Cs2GaH3P4O14 (space group P2_1/c, No. 14) / r2SCAN / elastic constant (C11) 69.5 GPa / elastic constant (C12) 16.1 GPa / elastic constant (C13) 15.2 GPa / elastic constant (C22) 61.6 GPa / elastic constant (C23) 25.4 GPa / elastic constant (C33) 38.2 GPa
KPtF6 (space group R-3) / r2SCAN / net moment 0.12 μB/atom
calcium acid pyrophosphate (CaH2P2O7) (space group C2/c, No. 15), oxygen self-interstitial, in the growth that favours it most / r2SCAN with HSE06 band edges / formation energy with Fermi level at valence band top (charge +2) 0.89 eV / formation energy with Fermi level at valence band top (charge +1) 1.34 eV / formation energy with Fermi level at valence band top (charge 0) 3.54 eV / formation energy with Fermi level at valence band top (charge -1) 6.42 eV / formation energy with Fermi level at valence band top (charge -2) 9.50 eV
IrAsP (space group P2_1/c, No. 14) / r2SCAN shifted to the HSE06 gap / refractive index at long wavelengths 3.89 / electronic permittivity 15.1 / refractive index at 589 nm 4.86 / birefringence at long wavelengths 0.173 / birefringence at 589 nm 0.614 / onset of direct absorption at 1 per μm 1.83 eV
Si2(CN2)N2 (space group Aea2, No. 41), oxygen-for-nitrogen substitution, site 8b at 0.03 0.09 0.06 / HSE06 / zero phonon line (electron capture at charge +1) 2.98 eV / classical barrier to nonradiative capture (electron capture at charge +1) 0.01 eV
Ca5Ta4O15 (space group P-3c1, No. 165) / r2SCAN (remark: without LO-TO splitting) / top optical phonon 881 cm-1
CoPd8 (space group I4/mmm), j: 0.0, double counting: fixed, bands: pbesol, kelvin: 600 / PBEsol+DMFT at 600 K with J = 0 eV and a fixed double counting / magnetic ions' share of the states at the poorer edge of the gap by DMFT, taken as 0 if there is no gap or a wide band sets it 0.00 %
cuprite copper(I) oxide, (1 1 0) face, top layer half a layer of Cu, then CuO / r2SCAN / empty surface states below conduction bottom 0.17 eV / tensile surface stress averaged over directions 1.0 N/m
KInTe2 (space group I4/mcm, No. 140), at 300 K / r2SCAN+rVV10 / median free path (heat carriers) 22 nm / median speed (heat carriers) 1.5 km/s / median lifetime (heat carriers) 13 ps
GdSiB (space group P-6m2) / r2SCAN+rVV10 / bulk modulus 134 GPa
La6Ge2NS (space group P2_1/c, No. 14) / r2SCAN+rVV10 / energy above hull 27 meV/atom / cohesive energy 5.39 eV/atom / density 6.14 g/cm³
Cd12Ge17B8O58 (space group P-4, No. 81) / HSE06 / energy of formation -1.77 eV/atom
IrV3O9 (space group C2/c, No. 15) / r2SCAN+U / electron Frohlich coupling 0.985 / electron polaron binding 85 meV / mean longitudinal polar phonon 85 meV
YNiAl4Ge2 (space group R-3m, No. 166) / r2SCAN / field gradient Vzz (Y) 1.02 ×10²¹ V/m² / field gradient's asymmetry (Y) 0.00 / field gradient Vzz (Ni) -0.77 ×10²¹ V/m² / field gradient's asymmetry (Ni) 0.00 / quadrupole coupling size (Ni) 3.00 MHz / highest NQR line (Ni) 1.50 MHz
Sb3O4F (space group P2/c, No. 13) / HSE06 / calculated least direct gap 3.75 eV
Ba2Sr3In5Sn (space group P-6m2) / r2SCAN / plasma frequency 1.94 eV / rms Fermi velocity 3.84 ×10⁵ m/s / resistivity times mean free path 53.6 ×10⁻¹⁶ Ω m² / lowest plasma frequency 1.20 eV / highest plasma frequency 2.22 eV / resistivity times mean free path along best axis 42.5 ×10⁻¹⁶ Ω m²
KIBr (space group I4/mmm) / r2SCAN + spin-orbit coupling / valence spin splitting 0.00 meV / valence spin splitting coefficient α 0.00 eV Å / conduction spin splitting 0.00 meV / conduction spin splitting coefficient α 0.00 eV Å
Ba2SrIn2As4 (space group C2/m) / HSE06 (remark: doubtful: it includes the strain energy of another functional's geometry) / energy of formation -0.98 eV/atom
cubic perovskite PbMoO3 / HSE06 / volume 12.6 Å³/atom
stannous fluoride (SnF2) (space group P4_2/mnm, No. 136) / r2SCAN / energy above hull 195 meV/atom / cohesive energy 3.88 eV/atom / density 4.56 g/cm³ / formation energy with spin-orbit coupling -2.199 eV/atom; vs experiment: SnF2 (C2/c): cohesive energy = 3.81 eV per atom (heats of formation), density = 4.85 g/cm³ (293 K), formation enthalpy = -648.5 kJ/mol (298.15 K)
MnPd6Au2 (space group C2/m, No. 12) / r2SCAN / elastic constant (C11) 241 GPa / elastic constant (C12) 150 GPa / elastic constant (C13) 115 GPa / elastic constant (C22) 206 GPa / elastic constant (C23) 146 GPa / elastic constant (C33) 249 GPa
amorphous Si0.634B0.085C0.28:H (18 at.% H, mass density 1.902 g cm⁻³) / r2SCAN+rVV10 (remark: a learned potential made the glass; this method failed its lab check; its conductivities tend to be low) / Allen-Feldman thermal conductivity (100 K) 0.287 W/(m K) / Allen-Feldman thermal conductivity (150 K) 0.394 W/(m K) / Allen-Feldman thermal conductivity (200 K) 0.462 W/(m K) / Allen-Feldman thermal conductivity (250 K) 0.505 W/(m K) / Allen-Feldman thermal conductivity (400 K) 0.567 W/(m K) / Allen-Feldman thermal conductivity (500 K) 0.585 W/(m K)
ordered GaTe0.125Se0.5S0.375 (space group P3m1, No. 156), neutral missing selenium atom (site 2 of 4), 48-atom cell / HSE06+D3(BJ) / calculated widest gap near the Fermi level 0.321 eV / calculated gap between filled and empty levels 0.321 eV
ordered K0.5Na0.5LiTe (space group P4mm, No. 99) / PET-MAD-S 1.6 (machine-learned potential) / lowest optical phonon at the zone centre (negative if imaginary) 69.41 cm⁻¹